Computed values

Ti2SbTe2 in R-3m, No. 166, two-dimensional (2D) nanosheet, 3 layers by r2SCAN+D3(BJ) -> cleavage energy 0.5 J/m²